Calculations on monoclinic NbOCl$_{2}$ (space group C2, #5) with r²SCAN+rVV10 yield a cell volume per atom of 20.1 Å³ per atom. Calculations on La4Mn6O19 (space group I23) with r²SCAN+U yield a N(E$_{F}$) of 0.54 per eV per atom. Calculations on V10Mo (space group C2/m) with r²SCAN yield a mass per unit volume of 6.73 g/cm^3. With r²SCAN+SOC, we obtain for holes in CdO (space group Fm-3m) (remark: The undoped crystal's own electrons and holes change the coefficient by 10 μV/K or more up to 10¹⁹ per cm³ at 300 K, up to 10²⁰ at 600 K and up to 10²¹ at 900 K, and the second set's often at heavier doping and lower temperature too. Those values, of which some even have their sign reversed, hang on the gap, and on giving electrons and holes the same relaxation time. r2SCAN usually makes a gap too narrow. HSE06 gives these bands a gap of 0.88 eV) a Seebeck coefficient at 900 K and a carrier concentration of 1e+18 cm⁻³ of 1 μV K⁻¹, a Seebeck coefficient at 900 K and a carrier concentration of 1e+19 cm⁻³ of 16 μV K⁻¹, a Seebeck coefficient at 900 K and a carrier concentration of 1e+20 cm⁻³ of 163 μV K⁻¹ and a Seebeck coefficient at 900 K and a carrier concentration of 1e+21 cm⁻³ of 276 μV K⁻¹. With HSE06, we obtain for tetragonal Cd$_{2}$GeTe$_{4}$ (space group I$\bar{4}$, #82) a calculated direct band gap of 1.317 eV. With r²SCAN, we obtain for trigonal Ni$_{2}$IrSb$_{6}$ (nickel iridium antimonide) (space group P$\bar{3}$1m, #162) an incompressibility of 108 GPa. Calculations on In substituting for Bi in Bi2O2Se (space group I4/mmm) (1 in 10) with LDA yield a calculated max. energy gap near E$_{F}$ of 0.640 eV and a calculated highest occupied to lowest unoccupied eigenvalue gap of 0.640 eV. With r²SCAN+rVV10, we obtain for Ag2HgI4 (space group P-42m) a heat of formation of -0.29 eV atom⁻¹. Calculations on a two-dimensional (2D) nanosheet of VSe$_{2}$H (parallel-stacked bilayer, Se on top of Se) with LDA yield a bilayer E$_{bind}$ per unit area of 0.100 J/m2. Calculations on monoclinic YCu$_{3}$V$_{4}$O$_{12}$ (yttrium copper vanadium oxide) (space group C2/m, #12) with HSE06 yield a calculated bandgap of 0.45 eV. With r²SCAN, we obtain for rhombohedral intermetallic YAu$_{4}$Zn$_{3}$ (space group R$\bar{3}$m, #166) an elastic stiffness C11 of 181 GPa, an elastic stiffness C12 of 96.3 GPa, an elastic stiffness C13 of 87.4 GPa, an elastic stiffness C33 of 116 GPa, an elastic stiffness C44 of 25.5 GPa and an elastic stiffness C14 of -16.8 GPa. With r²SCAN, we obtain for the (010) surface of Sc3TeSe (space group P21/m) (5.8 Å film) (remark: doubtful: the cell's symmetry or starting geometry may have kept it from a lower structure) an E$_{surf}$ of 1.06 J/m2. With r²SCAN+SOC, we obtain for C13H17N3O (space group Cc) a valence-band spin splitting of 0.00 meV and an energy separation of the spin-split conduction bands of 0.00 meV. Calculations on orthorhombic Pr$_{2}$Ir$_{3}$Ge$_{5}$ (praseodymium iridium germanide) (space group Ibam, #72) with r²SCAN yield a minimum iridium–germanium bond distance d$_{min}$ of 2.42 angstrom and a minimum praseodymium–germanium bond distance d$_{min}$ of 3.01 angstrom. With HSE06, we obtain for orthorhombic ordered GaP$_{0.75}$Sb$_{0.25}$ (space group Amm2, #38) a calculated max. energy gap near E$_{F}$ of 0.823 eV and a calculated highest occupied to lowest unoccupied eigenvalue gap of 0.823 eV. With r²SCAN, we obtain for PtSc6O12 (space group R-3) a Pugh ratio (K/G) of 3.57, a longitudinal elastic wave velocity (v$_{l}$) of 6.80 km/s, a transverse sound velocity of 3.07 km/s, an average sound speed v$_{avg}$ of 3.46 km/s, a T$_{Debye}$ of 459 K and a minimum phonon thermal conductivity of 1.4 W m-1 K-1. With r²SCAN+rVV10, we obtain for rhombohedral RbSmSe$_{2}$ (rubidium samarium selenide) (space group R$\bar{3}$m, #166) a constant-volume specific heat capacity at 298 K of 0.247 J g⁻¹ K⁻¹. With r²SCAN, we obtain for MnAl3 (space group P42/mnm) a cell volume per atom of 16.2 Å³ per atom. Calculations on NaTl2NpCl8 (space group P2/m) with r²SCAN+rVV10 yield a magnitude of the Np spin magnetic moment with spin-orbit coupling of 2.65 μB and a net spin magnetisation including spin-orbit coupling of 1.88 μB per formula unit. Calculations on orthorhombic intermetallic Cu$_{2}$TiSn (space group Pmmn, #59) with r²SCAN yield a 5p-projected electron count per Sn site in the occupied bands of 3.4 and an occupied Sn 5p band center relative to the Fermi level of -3.56 eV. With r²SCAN+rVV10 on a learned potential's paths, we obtain for tellurium diffusing interstitially in tetragonal ordered Hg$_{0.5}$Cd$_{0.5}$Te (space group P$\bar{4}$m2, #115) (path: the easiest that leads in all three directions) an E$_{m}$ (3D) of 0.37 eV. With r²SCAN, we obtain for magnesium on the zinc site complexed with a gallium vacancy in monoclinic InGaZnO$_{4}$ (indium gallium zinc oxide) (space group P2/m, #10) (modeled as an ordered alloy) (remark: the host may rearrange around Mg_Zn–v_Ga(0)) a metastable (0/-) level relative to the valence band maximum of 0.49 eV. Calculations on monoclinic Cu$_{2}$HgSiTeS$_{3}$ (space group Cm, #8) with HSE06 yield a calculated bandgap of 1.24 eV. With r²SCAN, we obtain for Tl2Pt3SnS6 (space group P-3m1) a zz component of the Tl electric-field-gradient tensor in its principal axis system of -18.5 ×10²¹ V/m², a Tl quadrupolar asymmetry parameter η$_{Q}$ of 0.00, a zz component of the Sn electric-field-gradient tensor in its principal axis system of 10.9 ×10²¹ V/m², a Sn quadrupolar asymmetry parameter η$_{Q}$ of 0.00, a zz component of the S electric-field-gradient tensor in its principal axis system of -7.50 ×10²¹ V/m² and a S quadrupolar asymmetry parameter η$_{Q}$ of 0.45. With LDA, we obtain for rhombohedral ordered GaTe$_{0.5}$Se$_{0.5}$ (space group R3m, #160) a m$_{e}$* of 0.12 m_e. With PBEsol, we obtain for CdZn3O4 (space group R-3m) an elastic tensor component C$_{33}$ of 278.3 GPa, an elastic tensor component C$_{44}$ of 58.06 GPa, an optical transition energy (median) of 6.385 eV, a Poisson's ratio from the Hill-averaged bulk and shear moduli of 0.345, an isotropic aggregate V$_{P}$ of 5.893 km/s and a transverse sound velocity v$_{t}$ of the polycrystalline aggregate of 2.864 km/s. With r²SCAN+rVV10, we obtain for a neutral Se vacancy in Zn5Te4Se (space group I-4) (Se-rich) an E$_{form}$ of 3.91 eV. With r²SCAN+rVV10 with HSE06 band edges, we obtain for nitrogen on the sulfur site in orthorhombic ZrS$_{3}$ (zirconium sulfide) (space group Cmcm, #63) (8g position, fractional coordinates 0.2, 0.91, 0.25, growth environment where the defect forms most readily) an energy of formation for net charge +1 with the electron chemical potential at the VBM of 2.42 eV, an energy of formation for net charge 0 with the electron chemical potential at the VBM of 2.56 eV and an energy of formation for net charge -1 with the electron chemical potential at the VBM of 3.65 eV. With MACE-MPA-0 (machine-learned potential), we obtain for tetragonal CuZn$_{2}$GaTe$_{4}$ (copper zinc gallium telluride) (space group I$\bar{4}$2m, #121) (+0.8% (100) biaxial strain) a lowest zone-centre optic mode frequency (negative when imaginary) of 55.43 cm⁻¹. With HISS, we obtain for tetragonal BeZnGe$_{2}$As$_{4}$ (space group I$\bar{4}$, #82) a calculated bandgap of 1.58 eV. With r²SCAN, we obtain for tetragonal Cu$_{2}$Te$_{2}$O$_{5}$Cl$_{2}$ (0 0 1) (space group P$\bar{4}$, #81) (terminated by Cu$_{2}$O$_{2}$ over 2 Cl) an E$_{CBM}$ − E$_{SS}$ (lowest unoccupied surface state) of 0.30 eV and a directionally averaged tensile surface stress of 0.1 N/m. Calculations on AgAl8 (space group I4/mmm) with r²SCAN yield a cell volume per atom of 16.1 Å³ per atom.